Compound; Symmetry; Case; Method; Result
monoclinic Cu2ZnSiS2Te2; C2; (001) in-plane biaxial strain of +1.5%, no out-of-plane cell relaxation; DFT-PBEsol; lowest optical phonon frequency at Γ (imaginary shown as negative) 66.12 cm⁻¹
orthorhombic Cs2AgAuTiS4; C222; under 0.5 GPa pressure; DFT (r2SCAN); "lowest optical phonon frequency at Γ (imaginary shown as negative) 26.91 cm⁻¹; direction-averaged optical dielectric constant 5.017; long-wavelength index of refraction (isotropic average) 2.240"
orthorhombic Rb2LiBi; Cmcm; +2% equibiaxial strain in (001); vdW-DF-C09; lowest optical phonon frequency at Γ (imaginary shown as negative) 41.39 cm⁻¹
hexagonal VRuGe; P-6m2; -; HSE12s; lowest optical phonon frequency at Γ (imaginary shown as negative) 67.07 cm⁻¹
CsAcF4; P4/mmm; +1% uniaxial strain along [001]; DFT-PBEsol; "lowest optical phonon frequency at Γ (imaginary shown as negative) 61.00 cm⁻¹; direction-averaged optical dielectric constant 2.393; long-wavelength index of refraction (isotropic average) 1.547; birefringence Δn (n_e − n_o) -0.009"
cubic LiHfIrSn; F-43m; -; DFT (LDA); lowest optical phonon frequency at Γ (imaginary shown as negative) 156.4 cm⁻¹
tetragonal HfAuAg2; I4/mmm; -; PET-OMat-S (machine-learned potential); lowest optical phonon frequency at Γ (imaginary shown as negative) 90.17 cm⁻¹
tetragonal In5P2As3; I-4m2; -; DFT-PBEsol; lowest optical phonon frequency at Γ (imaginary shown as negative) 43.20 cm⁻¹